DFT results

At the r²SCAN+rVV10 level, Rb₆AtCl₅ in C2/m, monoclinic shows an energy offset between the first and second valence bands of 0.00 eV.

At the r²SCAN+rVV10 level, Sb2S3 in C2/m shows an energy offset between the first and second valence bands of 0.18 eV.

At the DFT-r2SCAN level, Cs₃NdSb₂O₆ in P3̄m1, trigonal shows an energy offset between the first and second valence bands of 0.66 eV.

At the DFT-r2SCAN level, Rb₃K₂TlF₆ in C2/m, monoclinic shows an energy offset between the first and second valence bands of 1.48 eV.

At the r²SCAN+rVV10 level, Sn₃Bi₄ in P4̄3m, cubic shows an energy offset between the first and second valence bands of 0.06 eV.

At the r²SCAN+rVV10 level, ordered CdSe₀.₅S₀.₅ in P4̄m2, tetragonal shows an energy offset between the first and second valence bands of 0.00 eV.

At the DFT-r2SCAN level, LiCaNb2O6F in I-4m2 shows an energy offset between the first and second valence bands of 0.07 eV.

At the DFT-r2SCAN level, NaClF₂ in P6₃/mmc, hexagonal shows an energy offset between the first and second valence bands of 0.00 eV.